## CoPtSe4 (space group P1)
r2SCAN+rVV10 results
cell volume (Z = 4): 457.6 Å³

## Tl₂ZnCoF₆ (space group #225)
r2SCAN+U results
volume of the conventional unit cell: 563.2 Å³
number of formula units Z: 4

## MgPb₂SnTe₄ (space group #10)
TM results
conventional cell volume (8 atoms): 248.3 Å³

## Ga₂SnGeS₆ (space group #43)
revPBE results
cell volume: 4299 Å³
number of formula units Z: 16
volume per atom: 26.87 Å³